crystal  space group  method  result
Y5Bi3S  P6_3/mcm  r²SCAN+rVV10  N(EF) with SOC 0.56 per eV per atom
Tl3Ce2PaS6  C2/m  r²SCAN+rVV10  N(EF) with SOC 0.67 per eV per atom
MgPt3Zn2  Cmmm  r²SCAN  N(EF) with SOC 0.22 per eV per atom; cohesive energy including spin-orbit coupling 4.04 eV atom⁻¹
Ti11Au4Zn9  Cmmm  r²SCAN  N(EF) with SOC 0.49 per eV per atom
Ba4SrAu5  P4/mmm  r²SCAN  N(EF) with SOC 0.75 per eV per atom
Hf4BiSbP2  P-6m2  r²SCAN  N(EF) with SOC 0.20 per eV per atom
Ca3Rh4Sb4  Immm  r²SCAN  N(EF) with SOC 0.66 per eV per atom
Au4Be3  I4/mmm  r²SCAN  N(EF) with SOC 0.21 per eV per atom
Ba11Sb10  Immm  r²SCAN+rVV10  N(EF) with SOC 0.03 per eV per atom
IrPt2Cu  R-3m  r²SCAN  N(EF) with SOC 0.94 per eV per atom; cohesive energy including spin-orbit coupling 5.16 eV atom⁻¹
Ba2PdAu  P4/mmm  r²SCAN  N(EF) with SOC 0.49 per eV per atom
SrLa2SnO  P4/mmm  r²SCAN+rVV10  N(EF) with SOC 0.67 per eV per atom
Sc4Ir2In5  P2/m  r²SCAN  N(EF) with SOC 0.52 per eV per atom
Ta2GaC  R3m  r²SCAN  N(EF) with SOC 0.38 per eV per atom
Sc2MgAu4Zn  R-3m  r²SCAN  N(EF) with SOC 0.45 per eV per atom
CoSn4  I41/acd  r²SCAN  N(EF) with SOC 0.37 per eV per atom